Crystal & Space group & Method & Density of states at the Fermi level with spin-orbit coupling [per eV per atom] \\
\hline
ScZrPdAu & F-43m & DFT (r2SCAN) & 0.83 \\